First-principles data

Within rev-vdW-DF2, MoPt2Se6 (space group C2/m) (remark: another spin order may be lower) is found to have a magnetic moment of 1.49 μB per formula unit.